Simulation summary

NiGeTe (P21/c) by DFT (r2SCAN) → absorption of a small sphere in water (400 to 700 nm) 9.6 μm²/μm³, absorption of a small sphere in water (700 to 1350 nm) 3.2 μm²/μm³
InBi (P4/nmm), (101) surface, 10.4 Å film by DFT (r2SCAN) (remark: doubtful: it includes the strain energy of another functional's geometry) → surface energy 0.32 J/m2
Zr2MoO6 (P-1), (010) surface, terminated by Zr over O, from the bulk band edges by r²SCAN+U → surface electron affinity 4.65 eV
Ag2S2O5 (P1) by r²SCAN+rVV10 → net moment 0.00 μB/atom
LaAg3Ga (Cm) by DFT-PBEsol → lattice constant a 7.679 Å, lattice constant b 6.512 Å, lattice constant c 5.037 Å, density 8.590 g/cm³, mean distance to the nearest neighbour 2.683 Å, β of the conventional cell 125.2 °
W2Co3Ni3 (R32) by DFT (r2SCAN) → log moment slope with log volume 11.7, hydrostatic bulk modulus 242 GPa
ScAl7N8 (Cm), nitrogen vacancy defect (VN), on the 2a site, fractional coordinates 0.76, 0, 0.65 by hybrid DFT (HSE06) (remark: further charges may be stable) → transition level above valence band (+3/+2) 0.81 eV, transition level below conduction band (+3/+2) 4.57 eV, transition level above valence band (+2/+1) 1.37 eV, transition level below conduction band (+2/+1) 4.01 eV, transition level above valence band (+1/0) 3.62 eV, transition level below conduction band (+1/0) 1.76 eV
KFe4(PO4)3 (P21/c) by r²SCAN+U → net moment 0.40 μB/atom
V2WSiGe5 (P1), ε = -3.6% along [010], all other strain components zero by hybrid DFT (HSE06) → density of states within about 0.2 eV of the Fermi level 0.269 states/eV per atom, energy relative to the unstrained cell 21.34 meV/atom, uniaxial stress, positive in tension -13.99 GPa
CaNiMoO4(O2) (P212121) by r²SCAN+U → largest atomic moment 1.66 μB, magnetisation 0.00 T, lead of parallel spins over the best other order -2 meV per magnetic atom
PbS2 (P-3m1) by r²SCAN+rVV10 → energy of formation -0.09 eV/atom
LaPdAu2Zn2 (Cmmm) by DFT (r2SCAN) → computed band gap with spin-orbit coupling 0.00 eV
K2AcNpS4 (P2/m) by r²SCAN+rVV10 shifted to the HSE06 gap → computed onset above band gap 0.33 eV, onset of direct absorption at 10 per μm 2.64 eV, direct absorption at 589 nm 0.67 per μm, efficiency of an ideal solar cell 0.5 μm thick by direct absorption 19.2 %
Cs4HgP2 (R-3m) by vdW-DF-cx (remark: without LO-TO splitting) → top optical phonon 356 cm-1
Rb3Pu2ZrSe6 (C2/m) by r²SCAN+rVV10 → electrons per atom (filled shells, Se 4p) 4.7, band centre from the Fermi level (filled shells, Se 4p) -3.52 eV
ZrPtCuSi2 (I-4m2) by DFT (r2SCAN) → quadrupole coupling size (Cu) 9.23 MHz, highest NQR line (Cu) 4.61 MHz